DFT results

N on the shared Ge/Si sublattice at the interface of CoSi2(001) with Si0.5Ge0.5(001), 2D concentration of 0.81×10¹⁴ atoms per cm² by r2SCAN meta-GGA (remark: another sort of site lies lower; the contact is strongly strained; an idealized interface; this method failed its lab check) => segregation energy from bulk Si0.5Ge0.5 -2.75 eV, segregation energy from bulk CoSi2 -4.21 eV
In0.5Al0.5P on In0.5Ga0.5P(001) with F incorporated interstitially at the interface, 2D concentration of 0.78×10¹⁴ atoms per cm² by r2SCAN meta-GGA => segregation energy from bulk In0.5Ga0.5P -0.58 eV, segregation energy from bulk In0.5Al0.5P -0.06 eV
substitutional C on the As site at the Al0.5Ga0.5As/GaAs(001) interface, 2D concentration of 0.78×10¹⁴ atoms per cm² by r2SCAN meta-GGA => segregation energy from bulk GaAs -0.24 eV, segregation energy from bulk Al0.5Ga0.5As -0.07 eV